Computed values

crystal, theory, remark, result, measured
I41/amd In2S3(001) on Cmc21 Bi2GeO5(100), r²SCAN+rVV10 with HSE06 band edges, -, VBO (film − the substrate) 1.36 eV, -
cubic GaAs(110)/tetragonal AlGaAs2(100) [zincblende (110)] heterostructure, r²SCAN+rVV10 with dielectric-dependent hybrid r²SCAN band edges, not checked against measurements, VBO (film − the substrate) 0.31 eV; CBO (film − the substrate) -0.20 eV, "the interface of GaAs with Al0.5Ga0.5As: valence band offset = 0.21 eV (in size, optical)"
cubic CdTe(111)B/hexagonal MoTe2(0001) heterostructure, r²SCAN+rVV10 with HSE06 band edges, -, VBO (film − the substrate) 0.32 eV; CBO (film − the substrate) 0.41 eV, "the interface of MoTe2 with CdTe: valence band offset = 0.03 eV (MoTe2's edge is the higher, CdTe(111) film on MoTe2(0001), photoemission)"
cubic SiGe(110)/cubic CaF2(110) heterostructure, r²SCAN+rVV10 with HSE06 band edges, -, VBO (film − the substrate) 7.42 eV; CBO (film − the substrate) -1.06 eV, -
P63mc GaN(0001)A on Fm-3m CaF2(111), r²SCAN+rVV10 with HSE06 band edges, -, VBO (film − the substrate) 2.16 eV; CBO (film − the substrate) -4.14 eV, -
monoclinic Nb2O5(001)/trigonal CdAs2O6(10-11) heterostructure, r²SCAN+rVV10 with HSE06 band edges, -, VBO (film − the substrate) 0.34 eV; CBO (film − the substrate) 0.23 eV, -
I4/mmm Ba4As2O(001) on I-42m Zr3GeO8(001), r²SCAN+rVV10 with HSE06 band edges, -, VBO (film − the substrate) 4.30 eV; CBO (film − the substrate) -0.28 eV, -
tetragonal ThOS(001)/tetragonal CuInSe2(110) heterostructure, r²SCAN+rVV10 with HSE06 band edges, -, VBO (film − the substrate) -1.33 eV; CBO (film − the substrate) -0.226 eV, -
Fm-3m NaCl(110) on C2/m Ga2O3(100), r²SCAN+rVV10 with HSE06 band edges, -, VBO (film − the substrate) -0.340 eV; CBO (film − the substrate) 2.18 eV, -
I4/m Ba2CaWO6(112) on F-43m ZnTe(110), r²SCAN+rVV10 with HSE06 band edges, -, VBO (film − the substrate) -2.57 eV; CBO (film − the substrate) -0.36 eV, -
cubic GaSb(110)/monoclinic SrSiO3(100) heterostructure, r²SCAN+rVV10 with HSE06 band edges, -, VBO (film − the substrate) 4.15 eV; CBO (film − the substrate) -1.69 eV, -
"tetragonal CuGaS2(101)/tetragonal CuAlS2(101) heterostructure, fit 3", HSE06, this method missed its lab check, VBO (film − the substrate) 0.24 eV; CBO (film − the substrate) -0.70 eV, -
P-1 Ca2V2O7(101) on P21/c TaON(100), r²SCAN+rVV10 with HSE06 band edges, -, VBO (film − the substrate) -1.10 eV; CBO (film − the substrate) 0.335 eV, -
P63/mmc InSe(0001) on I4/mmm KAgO(110), r²SCAN+rVV10 with HSE06 band edges, -, VBO (film − the substrate) -0.74 eV; CBO (film − the substrate) -2.58 eV, -
cubic BeS(110)/tetragonal HfO2(001) heterostructure, r²SCAN+rVV10 with HSE06 band edges, -, VBO (film − the substrate) 2.27 eV; CBO (film − the substrate) 0.05 eV, -
"P4/nmm WO3(001) on Fd-3m Si(110), fit 2", r²SCAN+rVV10 with HSE06 band edges, -, VBO (film − the substrate) -2.14 eV; CBO (film − the substrate) -1.59 eV, -
"chalcopyrite MgGeAs2(101)/tetragonal AgAlSe2(101) heterostructure, fit 3", HSE06, this method missed its lab check, VBO (film − the substrate) 0.52 eV; CBO (film − the substrate) -0.26 eV, -
"rhombohedral RbPrSe2(0001)/rhombohedral RbLaS2(0001) heterostructure, fit 2", r²SCAN+rVV10 with HSE06 band edges, 4f levels left out, VBO (film − the substrate) 0.726 eV; CBO (film − the substrate) -0.187 eV, -
hexagonal LaSeF(10-10)/chalcopyrite CuAlTe2(001) heterostructure, r²SCAN+rVV10 with HSE06 band edges, -, VBO (film − the substrate) 0.42 eV; CBO (film − the substrate) 0.76 eV, -
rhombohedral Ga7Te10(01-12)/tetragonal CuGaS2(110) heterostructure, r²SCAN+rVV10 with HSE06 band edges, -, VBO (film − the substrate) 0.264 eV; CBO (film − the substrate) -0.432 eV, -
tetragonal InGaSb2(100) [zincblende (110)]/monoclinic Bi2In4S9(001) heterostructure, r²SCAN+rVV10 with HSE06 band edges, -, VBO (film − the substrate) 1.36 eV; CBO (film − the substrate) -0.828 eV, -
cubic MgS(100)/monoclinic TaON(100) heterostructure, r²SCAN+rVV10 with HSE06 band edges, -, VBO (film − the substrate) 0.390 eV; CBO (film − the substrate) 1.15 eV, -
"cubic CaF2(111)/orthorhombic MoO3(100) heterostructure, fit 2", r²SCAN+rVV10 with HSE06 band edges, -, VBO (film − the substrate) -0.385 eV; CBO (film − the substrate) 5.90 eV, -
B1 NaI(100)/half-Heusler LiZnN(100) heterostructure, r²SCAN+rVV10 with HSE06 band edges, -, VBO (film − the substrate) -1.72 eV; CBO (film − the substrate) 0.84 eV, -